Computed values

At the r2SCAN meta-GGA level, trigonal Ga<sub>2</sub>Ti<sub>4</sub>N<sub>3</sub> in P-3m1 shows a cell volume of 107.1 Å³ and a number of atoms in the cell of 9.
At the r2SCAN meta-GGA level, cubic V<sub>4</sub>MnMo<sub>3</sub> in Im-3m shows a cell volume of 219.6 Å³, a number of formula units Z of 2 and a volume per atom of 13.73 Å³.
At the rev-vdW-DF2 level, Ge2SSe in P21/m shows a cell volume (8 atoms) of 177.5 Å³ and a volume per atom of 22.18 Å³.
At the r2SCAN meta-GGA level, orthorhombic W<sub>3</sub>CoB<sub>3</sub> in Cmcm shows a cell volume of 285.9 Å³, a number of formula units Z of 4 and a volume per atom of 10.21 Å³.